First-principles data

crystal & symmetry & functional & remark & ΔHf [eV/atom] \\
\hline
LaAl6 & P4/nbm, tetragonal & DFT (r2SCAN) & - & -0.2 \\
LaPtSi3 & I4mm, tetragonal & DFT (r2SCAN) & - & -0.9 \\
YRhH6 & R-3m, rhombohedral & SevenNet-0 (machine-learned potential) & - & -0.4 \\
Li3Sc3ZrSe8 & R-3m, rhombohedral & DFT (r2SCAN) & - & -1.8 \\
Cs3TlMg2Br8 & P-3m1, trigonal & r2SCAN+rVV10 & - & -1.7 \\
Rh3Ir & Pm-3m, cubic & DFT (r2SCAN) & - & 0.0 \\
MoBr2Cl2 & C2/m & hybrid DFT (HSE06) & doubtful: it includes the strain energy of another functional's geometry & -0.8 \\
ScAl4Bi4 & Pm, monoclinic & r2SCAN+rVV10 & - & -0.2 \\